According to r2SCAN+rVV10, a vertical WSe₂/MoSSe heterostructure of monolayers has an interfacial binding energy (E_b) of 17.6 meV Å⁻², a vdW gap width of 3.54 Å and an interface dipole barrier of -0.0185 eV.
At the r2SCAN level, IrB (P6₃/mmc) shows a modulus of rigidity of 136 GPa, an elastic modulus (E) of 359 GPa, a Poisson's ratio σ of 0.32, a density of 16.2 g/cm3, a bulk modulus of 328 GPa and a Ranganathan–Ostoja-Starzewski anisotropy index of 0.78.
At the r2SCAN+U level, Rb₂CuNiO₄ (Fdd2) shows a formation energy per atom of -1.08 eV atom⁻¹.
According to r2SCAN+rVV10 with HSE06 band edges, substitutional Mg on the Al site in InAlAs₂ (R3m) (defect formation energy minimized over growth conditions) has a defect formation energy of the 0 charge state for E_F at the valence band edge of 0.70 eV and a defect formation energy of the -1 charge state for E_F at the valence band edge of 0.74 eV.
At the HSE06 level, Sr7PbTi12O32 (Cm) shows an average volume per atom of 13.3 Å3/atom.
According to PBEsol, a (001)-oriented surface of Tl₂ReCl₂Br₄ (C2/m) (17.7 Å slab) (remark: not the ground state) has a surface electron affinity χ of 4.97 eV.
At the optB86b-vdW level, La2PtZnN (P4/mmm) shows an average volume per atom of 20.5 Å3/atom.
According to r2SCAN + SOC, KSbF₄ (Pmmn) has a magnitude of the valence-band spin splitting of 0.00 meV, a coefficient α of the SOC-induced valence-band spin splitting of 0.00 eV Å, an energy separation of the spin-split conduction bands of 0.00 meV and a coefficient α of the linear-in-k spin splitting in the conduction band of 0.00 eV Å.
At the the study of adsorption in BEEF-vdW (on RPBE's structures) level, a (0001)-oriented surface of CoNi₂ (P-3m1) (slab: large) shows a BEEF-vdW ensemble uncertainty in the O adsorption energy of 0.19 eV.
According to r2SCAN, ErWO4Cl (C2/m) (remark: elastically unstable) has an elastic modulus c11 of 163 GPa, an elastic modulus c12 of 46.3 GPa, an elastic modulus c13 of 70.5 GPa, an elastic modulus c22 of 170 GPa, an elastic modulus c23 of 26.8 GPa and an elastic modulus c33 of 125 GPa.
At the r2SCAN level, KSmP₂S₆ (P2₁) (absolute temperature 600 K) shows a cubic anharmonic force as a percentage of the harmonic force at classical thermal displacements of 23, a four-phonon scattering as a percentage of all scattering of heat-carrying phonons of 13 and a percentage of κ_lat carried by phonon coherences of 29.
At the HSE06 level, Rb₂NaMoOF₅ (Fmm2) shows a calculated minimum direct band gap of 2.16 eV.